Simulation summary

With r²SCAN shifted to the HSE06 gap, we obtain for F$_9$K$_3$NaPd$_2$ (space group #164) a calculated energy difference ΔE (absorption onset minus band gap) of 0.02 eV, a direct absorption edge (α = 10 μm⁻¹) of 1.42 eV and a η$_{max}$ of an ideal 0.5 μm thick solar cell (direct transitions only) of 27.2 %.

Calculations on BiInPd$_2$Ti$_2$ (space group #122) with r²SCAN shifted to the HSE06 gap + spin-orbit coupling yield a calculated energy difference ΔE (absorption onset minus band gap) of 0.33 eV, a direct absorption edge (α = 10 μm⁻¹) of 1.27 eV, an α$_{dir}$(589 nm) of 72 per μm and a η$_{max}$ of an ideal 0.5 μm thick solar cell (direct transitions only) of 16.2 %.